{"formula": "Fr3(B12H12)Cl", "sg": "R-3m", "xc": "r2SCAN + SOC", "valence spin splitting [meV]": 0.00, "valence spin splitting coefficient α [eV Å]": 0.00, "conduction spin splitting [meV]": 0.00, "conduction spin splitting coefficient α [eV Å]": 0.00}